First-principles data

r2SCAN run on Ni4Ta5P4 [#87] finished: √⟨u_c²⟩ of Ta at 298 K = 0.057 Å, Ta RMS displacement ⊥ c at 298 K = 0.052 Å, √⟨u_c²⟩ of Ni at 298 K = 0.062 Å, Ni RMS displacement ⊥ c at 298 K = 0.068 Å, √⟨u_c²⟩ of P at 298 K = 0.055 Å, P RMS displacement ⊥ c at 298 K = 0.060 Å
r²SCAN+rVV10 run on BiBaLiSe3 [#11] finished: unsigned quadrupole coupling constant (QCC) of Ba = 24.5 MHz, frequency of the uppermost Ba NQR line = 13.9 MHz, EFG Vzz (Bi) = -11.2 ×10²¹ V/m², electric field gradient asymmetry η at the bismuth nucleus = 0.25, unsigned quadrupole coupling constant (QCC) of Bi = 115 MHz, frequency of the uppermost Bi NQR line = 19.0 MHz
r2SCAN run on KTaP2O8 [#147] finished: mn* parallel to the (001) plane = 1.9 m₀
r2SCAN run on AmCs2F6 [#164] finished: effective valence band density of states (300 K) = 1.6e+21 cm⁻³, valence-band separation Ev1 − Ev2 within the VBM spin channel = 0.33 eV, ΔE to VB top of opposite spin = 2.16 eV